Calculated properties

At the DFT (r2SCAN) level, Ti6AuC4 (space group Cmcm, orthorhombic) shows an unscreened plasma frequency of 2.79 eV, a square root of the mean-square Fermi velocity of 3.21 ×10⁵ m/s, a figure of merit ρ0λ of 22.0 ×10⁻¹⁶ Ω m², a minimum plasma frequency of 1.74 eV, a highest plasma frequency ωp in any direction of 3.55 eV and a resistivity–mean free path product along the best axis of 14.3 ×10⁻¹⁶ Ω m².
At the r2SCAN+rVV10 level, La6Si2Te3S (space group C2/m, monoclinic) shows an unscreened plasma frequency of 3.06 eV, a square root of the mean-square Fermi velocity of 5.37 ×10⁵ m/s, a figure of merit ρ0λ of 29.4 ×10⁻¹⁶ Ω m², a minimum plasma frequency of 2.60 eV, a highest plasma frequency ωp in any direction of 3.33 eV and a resistivity–mean free path product along the best axis of 25.0 ×10⁻¹⁶ Ω m².
At the DFT (r2SCAN) level, Mg2Pt3Zn4 (space group C2/m) shows an unscreened plasma frequency of 6.16 eV, a square root of the mean-square Fermi velocity of 8.52 ×10⁵ m/s, a figure of merit ρ0λ of 11.5 ×10⁻¹⁶ Ω m², a minimum plasma frequency of 5.84 eV, a highest plasma frequency ωp in any direction of 6.39 eV and a resistivity–mean free path product along the best axis of 10.5 ×10⁻¹⁶ Ω m².
At the DFT (r2SCAN) level, FeNiRh6 (space group P4/mmm, tetragonal) shows an unscreened plasma frequency of 6.07 eV, a square root of the mean-square Fermi velocity of 4.36 ×10⁵ m/s, a figure of merit ρ0λ of 6.49 ×10⁻¹⁶ Ω m², a minimum plasma frequency of 5.82 eV, a highest plasma frequency ωp in any direction of 6.19 eV and a resistivity–mean free path product along the best axis of 6.34 ×10⁻¹⁶ Ω m².
According to DFT (r2SCAN), YSc3 (space group P6_3/mmc, hexagonal) has an unscreened plasma frequency of 2.62 eV, a square root of the mean-square Fermi velocity of 2.93 ×10⁵ m/s, a figure of merit ρ0λ of 22.1 ×10⁻¹⁶ Ω m², a minimum plasma frequency of 2.10 eV, a highest plasma frequency ωp in any direction of 3.43 eV and a resistivity–mean free path product along the best axis of 13.3 ×10⁻¹⁶ Ω m².
According to DFT (r2SCAN), CuPdRhSe4 (space group Imma, orthorhombic) has an unscreened plasma frequency of 1.32 eV, a square root of the mean-square Fermi velocity of 1.99 ×10⁵ m/s, a figure of merit ρ0λ of 73.7 ×10⁻¹⁶ Ω m², a minimum plasma frequency of 1.22 eV, a highest plasma frequency ωp in any direction of 1.42 eV and a resistivity–mean free path product along the best axis of 71.7 ×10⁻¹⁶ Ω m².
At the DFT (r2SCAN) level, ScTi2Co2 (space group I4/mmm) shows an unscreened plasma frequency of 3.48 eV, a square root of the mean-square Fermi velocity of 3.60 ×10⁵ m/s, a figure of merit ρ0λ of 15.2 ×10⁻¹⁶ Ω m², a minimum plasma frequency of 3.35 eV, a highest plasma frequency ωp in any direction of 3.72 eV and a resistivity–mean free path product along the best axis of 12.6 ×10⁻¹⁶ Ω m².
At the DFT (r2SCAN) level, Ba2Pd3AuSn4 (space group P-4m2, tetragonal) shows an unscreened plasma frequency of 4.26 eV, a square root of the mean-square Fermi velocity of 5.84 ×10⁵ m/s, a figure of merit ρ0λ of 16.7 ×10⁻¹⁶ Ω m², a minimum plasma frequency of 2.80 eV, a highest plasma frequency ωp in any direction of 4.83 eV and a resistivity–mean free path product along the best axis of 12.8 ×10⁻¹⁶ Ω m².
At the DFT (r2SCAN) level, La2Pt4GaP3 (space group P-4m2, tetragonal) shows an unscreened plasma frequency of 4.07 eV, a square root of the mean-square Fermi velocity of 5.78 ×10⁵ m/s, a figure of merit ρ0λ of 17.8 ×10⁻¹⁶ Ω m², a minimum plasma frequency of 3.28 eV, a highest plasma frequency ωp in any direction of 4.41 eV and a resistivity–mean free path product along the best axis of 15.0 ×10⁻¹⁶ Ω m².
According to DFT (r2SCAN), Sr3Ag2Au4 (space group C2/m, monoclinic) has an unscreened plasma frequency of 4.39 eV, a square root of the mean-square Fermi velocity of 7.84 ×10⁵ m/s, a figure of merit ρ0λ of 20.7 ×10⁻¹⁶ Ω m², a minimum plasma frequency of 3.32 eV, a highest plasma frequency ωp in any direction of 4.94 eV and a resistivity–mean free path product along the best axis of 16.6 ×10⁻¹⁶ Ω m².
At the r2SCAN+rVV10 level, BaSrPt (space group P3m1) shows an unscreened plasma frequency of 2.40 eV, a square root of the mean-square Fermi velocity of 4.93 ×10⁵ m/s, a figure of merit ρ0λ of 43.5 ×10⁻¹⁶ Ω m², a minimum plasma frequency of 2.37 eV, a highest plasma frequency ωp in any direction of 2.46 eV and a resistivity–mean free path product along the best axis of 41.8 ×10⁻¹⁶ Ω m².
According to r2SCAN+rVV10, NbBS (space group P-3m1, trigonal) has an unscreened plasma frequency of 2.79 eV, a square root of the mean-square Fermi velocity of 4.48 ×10⁵ m/s, a figure of merit ρ0λ of 34.0 ×10⁻¹⁶ Ω m², a minimum plasma frequency of 0.67 eV, a highest plasma frequency ωp in any direction of 3.39 eV and a resistivity–mean free path product along the best axis of 23.1 ×10⁻¹⁶ Ω m².
At the DFT (r2SCAN) level, Ca2Pd2GaAl (space group Ibam, orthorhombic) shows an unscreened plasma frequency of 4.98 eV, a square root of the mean-square Fermi velocity of 6.37 ×10⁵ m/s, a figure of merit ρ0λ of 13.5 ×10⁻¹⁶ Ω m², a minimum plasma frequency of 2.58 eV, a highest plasma frequency ωp in any direction of 5.83 eV and a resistivity–mean free path product along the best axis of 10.0 ×10⁻¹⁶ Ω m².
At the DFT (r2SCAN) level, SrRh2Zn2B (space group P4/mmm, tetragonal) shows an unscreened plasma frequency of 3.92 eV, a square root of the mean-square Fermi velocity of 4.44 ×10⁵ m/s, a figure of merit ρ0λ of 16.4 ×10⁻¹⁶ Ω m², a minimum plasma frequency of 3.84 eV, a highest plasma frequency ωp in any direction of 4.07 eV and a resistivity–mean free path product along the best axis of 16.3 ×10⁻¹⁶ Ω m².
According to r2SCAN+rVV10, Rb2Pa2PuSe6 (space group C2/m, monoclinic) has an unscreened plasma frequency of 0.30 eV, a square root of the mean-square Fermi velocity of 0.65 ×10⁵ m/s, a figure of merit ρ0λ of 385 ×10⁻¹⁶ Ω m², a minimum plasma frequency of 0.12 eV, a highest plasma frequency ωp in any direction of 0.40 eV and a resistivity–mean free path product along the best axis of 215 ×10⁻¹⁶ Ω m².
According to DFT (r2SCAN), Sc2Rh5SnB2 (space group P4/mbm, tetragonal) has an unscreened plasma frequency of 3.20 eV, a square root of the mean-square Fermi velocity of 5.22 ×10⁵ m/s, a figure of merit ρ0λ of 25.9 ×10⁻¹⁶ Ω m², a minimum plasma frequency of 1.41 eV, a highest plasma frequency ωp in any direction of 5.17 eV and a resistivity–mean free path product along the best axis of 10.1 ×10⁻¹⁶ Ω m².
At the DFT (r2SCAN) level, Nb4GaB2P (space group P-6m2, hexagonal) shows an unscreened plasma frequency of 2.12 eV, a square root of the mean-square Fermi velocity of 3.43 ×10⁵ m/s, a figure of merit ρ0λ of 44.8 ×10⁻¹⁶ Ω m², a minimum plasma frequency of 1.99 eV, a highest plasma frequency ωp in any direction of 2.35 eV and a resistivity–mean free path product along the best axis of 40.9 ×10⁻¹⁶ Ω m².
At the DFT (r2SCAN) level, CaAcRhZn (space group Amm2, orthorhombic) shows an unscreened plasma frequency of 3.36 eV, a square root of the mean-square Fermi velocity of 4.42 ×10⁵ m/s, a figure of merit ρ0λ of 20.9 ×10⁻¹⁶ Ω m², a minimum plasma frequency of 2.66 eV, a highest plasma frequency ωp in any direction of 3.74 eV and a resistivity–mean free path product along the best axis of 17.8 ×10⁻¹⁶ Ω m².
According to DFT (r2SCAN), Pd5Ag (space group Cmmm, orthorhombic) has an unscreened plasma frequency of 5.29 eV, a square root of the mean-square Fermi velocity of 3.67 ×10⁵ m/s, a figure of merit ρ0λ of 8.37 ×10⁻¹⁶ Ω m², a minimum plasma frequency of 5.06 eV, a highest plasma frequency ωp in any direction of 5.49 eV and a resistivity–mean free path product along the best axis of 7.57 ×10⁻¹⁶ Ω m².
At the DFT (r2SCAN) level, Ta3Al5 (space group Cmmm, orthorhombic) shows an unscreened plasma frequency of 4.41 eV, a square root of the mean-square Fermi velocity of 5.60 ×10⁵ m/s, a figure of merit ρ0λ of 15.1 ×10⁻¹⁶ Ω m², a minimum plasma frequency of 4.14 eV, a highest plasma frequency ωp in any direction of 4.74 eV and a resistivity–mean free path product along the best axis of 13.3 ×10⁻¹⁶ Ω m².
At the DFT (r2SCAN) level, CaSc2Au4In (space group R-3m, rhombohedral) shows an unscreened plasma frequency of 3.48 eV, a square root of the mean-square Fermi velocity of 5.20 ×10⁵ m/s, a figure of merit ρ0λ of 23.1 ×10⁻¹⁶ Ω m², a minimum plasma frequency of 3.38 eV, a highest plasma frequency ωp in any direction of 3.67 eV and a resistivity–mean free path product along the best axis of 21.1 ×10⁻¹⁶ Ω m².
According to DFT (r2SCAN), La2Ni2Cu3 (space group C2/m, monoclinic) has an unscreened plasma frequency of 3.38 eV, a square root of the mean-square Fermi velocity of 3.83 ×10⁵ m/s, a figure of merit ρ0λ of 17.6 ×10⁻¹⁶ Ω m², a minimum plasma frequency of 2.59 eV, a highest plasma frequency ωp in any direction of 3.88 eV and a resistivity–mean free path product along the best axis of 13.3 ×10⁻¹⁶ Ω m².
According to DFT (r2SCAN), ErZn5 (space group P63/mmc) has an unscreened plasma frequency of 3.08 eV, a square root of the mean-square Fermi velocity of 5.00 ×10⁵ m/s and a figure of merit ρ0λ of 28.0 ×10⁻¹⁶ Ω m².
At the DFT (r2SCAN) level, Hf5Sn3Se (space group P63/mcm) shows an unscreened plasma frequency of 2.48 eV, a square root of the mean-square Fermi velocity of 3.80 ×10⁵ m/s, a figure of merit ρ0λ of 33.7 ×10⁻¹⁶ Ω m², a minimum plasma frequency of 2.11 eV, a highest plasma frequency ωp in any direction of 3.09 eV and a resistivity–mean free path product along the best axis of 22.2 ×10⁻¹⁶ Ω m².